Computed values

Formula & Space group & Method & Result \\
\hline
AlP$_3$Si & Pnma & r2SCAN shifted to the HSE06 gap & calculated E$_{onset}$ − E$_g$ 1.42 eV; direct-transition absorption onset at α = 10 × 10⁴ cm⁻¹ 2.83 eV; coefficient of direct absorption for 589 nm light 0.36 per μm; theoretical maximum power conversion efficiency of a 0.5 μm thick solar cell from direct absorption 5.3 % \\
O$_4$PdY$_2$ & Pbca & r2SCAN shifted to the HSE06 gap & calculated E$_{onset}$ − E$_g$ 0.72 eV; direct-transition absorption onset at α = 10 × 10⁴ cm⁻¹ 2.76 eV; coefficient of direct absorption for 589 nm light 0.58 per μm; theoretical maximum power conversion efficiency of a 0.5 μm thick solar cell from direct absorption 13.7 % \\
Cl$_7$Na$_2$RbSn$_2$ & Imm2 & r2SCAN+rVV10 shifted to the HSE06 gap & calculated E$_{onset}$ − E$_g$ 0.00 eV; direct-transition absorption onset at α = 10 × 10⁴ cm⁻¹ 3.10 eV; coefficient of direct absorption for 589 nm light 0.00 per μm; theoretical maximum power conversion efficiency of a 0.5 μm thick solar cell from direct absorption 11.3 % \\
LiNiO$_2$ (lithium nickelate) & P2$_1$/c & r2SCAN+U shifted to the HSE06 gap & calculated E$_{onset}$ − E$_g$ 0.45 eV; direct-transition absorption onset at α = 10 × 10⁴ cm⁻¹ 2.69 eV; coefficient of direct absorption for 589 nm light 0.00 per μm; theoretical maximum power conversion efficiency of a 0.5 μm thick solar cell from direct absorption 8.1 % \\
Cs2BaSn2Se4 & C2/m & r2SCAN+rVV10 shifted to the HSE06 gap & calculated E$_{onset}$ − E$_g$ 0.21 eV; direct-transition absorption onset at α = 10 × 10⁴ cm⁻¹ 2.03 eV; theoretical maximum power conversion efficiency of a 0.5 μm thick solar cell from direct absorption 26.5 % \\
Ni2In-type calcium hydride & P6$_3$/mmc & r2SCAN shifted to the HSE06 gap & calculated E$_{onset}$ − E$_g$ 1.94 eV; direct-transition absorption onset at α = 10 × 10⁴ cm⁻¹ 3.53 eV; coefficient of direct absorption for 589 nm light 0.00 per μm; theoretical maximum power conversion efficiency of a 0.5 μm thick solar cell from direct absorption 0.5 % \\
As$_2$Ba$_3$S$_8$ & P2$_1$/c & r2SCAN+rVV10 shifted to the HSE06 gap & calculated E$_{onset}$ − E$_g$ 0.42 eV; direct-transition absorption onset at α = 10 × 10⁴ cm⁻¹ 3.56 eV; coefficient of direct absorption for 589 nm light 0.00 per μm; theoretical maximum power conversion efficiency of a 0.5 μm thick solar cell from direct absorption 4.7 % \\
Cl$_4$OReTl & C2/m & r2SCAN+rVV10 shifted to the HSE06 gap & calculated E$_{onset}$ − E$_g$ 0.05 eV; direct-transition absorption onset at α = 10 × 10⁴ cm⁻¹ 1.22 eV; theoretical maximum power conversion efficiency of a 0.5 μm thick solar cell from direct absorption 30.5 % \\